Simulation summary

r2SCAN+D4 run on tetragonal bismuth zinc titanate (space group I4mm, No. 107) finished: cell volume V (20 atoms) = 263.2 Å³, volume per atom = 13.16 Å³
r2SCAN+U run on triclinic Fr2Pu3O8(TeO3)2 (space group P-1, No. 2) finished: unit-cell volume (Z = 1) = 420.8 Å³, volume per atom = 20.04 Å³
LAK run on rhombohedral Li2TaNbO6 (space group R3, No. 146) finished: unit-cell volume (hexagonal axes) = 326.2 Å³, number of formula units Z = 3, volume per atom = 10.87 Å³
PBEsol run on cubic ZrFe2Sn (space group Fm-3m, No. 225) finished: unit-cell volume = 233.9 Å³, number of atoms in the cell = 16
PET-OMat-S (machine-learned potential) run on zinc-blende aluminium phosphide finished: unit cell volume (8 atoms) = 167.1 Å³
r2SCAN run on tetragonal CuGaCl4 (space group P-42c, No. 112) finished: unit-cell volume (12 atoms) = 299.2 Å³
r2SCAN run on Nb6WMo5 (space group Immm) finished: cell volume = 400.8 Å³, number of formula units Z = 2
SevenNet-l3i5 (machine-learned potential) run on orthorhombic WCrO4 (space group Cmmm, No. 65) (remark: doubtful: it relaxed to a cell whose proportions differ from the given one's by over 8%) finished: unit-cell volume (Z = 2) = 135.3 Å³, volume per atom = 11.28 Å³
PET-OMat-S (machine-learned potential) run on tetragonal AgIn4 (space group I4/m, No. 87) finished: volume of the unit cell (Z = 2) = 251.1 Å³
r2SCAN+U run on MgV2O2F6 (space group P1) finished: unit cell volume = 150.0 Å³, number of formula units Z = 1
PBEsol run on orthorhombic BaMg2O3 (space group Immm, No. 71) finished: unit cell volume = 157.2 Å³, number of formula units Z = 2
rev-vdW-DF2 run on trigonal PbMgS2 (space group P3m1, No. 156) finished: unit cell volume (Z = 1) = 112.6 Å³, volume per atom = 28.15 Å³
PBEsol run on triclinic Ba8Cu3Pd3Zn2 (space group P1, No. 1) finished: unit cell volume = 493.1 Å³, number of atoms in the cell = 16
r2SCAN run on tetragonal LiBiF4 (space group I41/amd, No. 141) finished: volume of the conventional unit cell = 318.6 Å³, number of atoms in the cell = 24
r2SCAN+U run on triclinic AgMoO2F4 (space group P1, No. 1) finished: unit cell volume = 116.6 Å³, number of formula units Z = 1, volume per atom = 14.58 Å³
r2SCAN run on tetragonal Y4HfN5 (space group I4, No. 79) finished: unit cell volume = 277.8 Å³, number of formula units Z = 2, volume per atom = 13.89 Å³
vdW-DF-C09 run on MgGa2SiO6 (space group P-6m2) finished: volume of the unit cell (10 atoms) = 102.0 Å³
HSE06 run on orthorhombic Si2CSn (space group Fmm2, No. 42) finished: conventional cell volume = 296.4 Å³, number of atoms in the cell = 16
r2SCAN+U run on monoclinic K2PuBr4Cl2 (space group C2/m, No. 12) finished: cell volume (18 atoms) = 613.8 Å³
r2SCAN run on monoclinic Sc4Co2Ga5 (space group P2/m, No. 10) finished: conventional cell volume = 189.3 Å³, number of formula units Z = 1
r2SCAN+rVV10 run on orthorhombic CuHgPCl (space group Cmmm, No. 65) finished: unit cell volume (16 atoms) = 373.9 Å³, volume per atom = 23.37 Å³
r2SCAN run on monoclinic In2BP2As (space group Cm, No. 8) finished: unit cell volume = 252.4 Å³, number of formula units Z = 2, volume per atom = 21.03 Å³
r2SCAN run on AgAl(CO3)(OH)2 (space group Imma) finished: volume of the conventional unit cell = 402.8 Å³, number of formula units Z = 4
optPBE-vdW run on tetragonal Hf2TaIr (space group P4/mmm, No. 123) finished: conventional cell volume (4 atoms) = 75.43 Å³
PBE run on monoclinic V5P4Br4 (space group Cm, No. 8) finished: conventional cell volume (Z = 2) = 490.2 Å³
PET-OMat-S (machine-learned potential) run on orthorhombic TaNbN2 (space group Pmm2, No. 25) finished: cell volume V = 44.13 Å³, number of formula units Z = 1, volume per atom = 11.03 Å³
HSE06 run on monoclinic Ta3NbAs4 (space group C2, No. 5) finished: unit cell volume = 275.1 Å³, number of formula units Z = 2
vdW-DF run on tetragonal HfTiN2 (space group P4/mmm, No. 123) finished: volume of the conventional unit cell = 44.60 Å³, number of formula units Z = 1, volume per atom = 11.15 Å³
HSE06 run on monoclinic W6Si3CN2 (space group P2, No. 3) finished: conventional cell volume (Z = 1) = 153.6 Å³, volume per atom = 12.80 Å³
r2SCAN run on monoclinic ZnCdHg4S2Se4 (space group Cm, No. 8) finished: volume of the unit cell (24 atoms) = 648.6 Å³
PBE run on cubic zinc rhodium oxide (space group Fd-3m, No. 227) finished: unit cell volume = 639.8 Å³, number of atoms in the cell = 56
PBEsol run on tetragonal Cu2InAlSe4 (space group I-42m, No. 121) finished: unit cell volume (16 atoms) = 361.6 Å³